Calculated properties

Task: estimate the DFT (PBEsol) result for MgCd2Hg2S5 [R3m].
Answer: calculated band gap Eg 0.4 eV

Task: estimate the r²SCAN with HSE06 band edges result for triclinic ZnTaO3F [P-1] (remark: only lower bounds).
Answer: p-type pinning energy E_pin(p) − E_VBM 2.44 eV and depth of the n-type pinning level below EC 1.40 eV

Task: estimate the hybrid DFT (HSE06) result for O vacancy in YScO3 [Pnma] (site 8d at 0.19 0.57 0.69) (remark: further charges may be stable).
Answer: charge-state transition level (2−/−) referenced to the VBM 5.80 eV and charge-state transition level (2−/−) under the CBM 0.53 eV

Q: What does hybrid DFT (HSE06) give for trigonal Cd2Zn4S3Se3 [P3m1]?
A: The calculated minimum direct energy gap is 1.733 eV and the orientationally averaged effective hole mass (harmonic average) is 0.447 m₀.

Q: What does DFT (r2SCAN) give for hexagonal ZnWN2 [P63/mmc]?
A: The volume is 10 Å3/atom.

Q: What does DFT (r2SCAN) give for cubic Bi3Pt3O11 [Pn-3]?
A: The modulus of rigidity is 64.2 GPa, the Young's modulus E is 170 GPa, the negative ratio of transverse to axial strain is 0.32, the density ρ is 11.1 g/cm³, the bulk modulus is 161 GPa and the universal anisotropy is 0.13.

Q: What does hybrid DFT (HSE06) give for Ta2NbSe2S4 [Cm]?
A: The calculated band gap Eg is 0.4 eV.

Task: estimate the DFT (r2SCAN) result for orthorhombic V2MnGe [Ama2].
Answer: ρ × λ (worst axis) 31.2 ×10⁻¹⁶ Ω m² and spin polarization of the current 33 %

Q: What does DFT (r2SCAN) give for tetragonal LaAu2InAl [P4/nmm]?
A: The interband part of Im ε(ω) at a photon energy of 0.5 eV is 56, the interband part of Im ε(ω) at a photon energy of 0.75 eV is 27, the interband part of Im ε(ω) at a photon energy of 1 eV is 22, the interband part of Im ε(ω) at a photon energy of 1.25 eV is 22, the interband part of Im ε(ω) at a photon energy of 1.5 eV is 21 and the interband part of Im ε(ω) at a photon energy of 2 eV is 15.

Task: estimate the r²SCAN+D3(BJ) result for rhombohedral InAl2B2As5 [R3m] (under +3.38% shear between [11-20] and [0001]).
Answer: calculated band gap Eg 0.0 eV

Task: estimate the r²SCAN+rVV10 result for orthorhombic RbLaTeCl2 [Cmcm].
Answer: energy separation between the two highest valence bands 0.00 eV

Q: What does MACE-MPA-0 (machine-learned potential) give for tetragonal Au2HgSiTe4 [I-42m] (remark: without LO-TO splitting)?
A: The ω_max(Γ) is 271 cm^-1.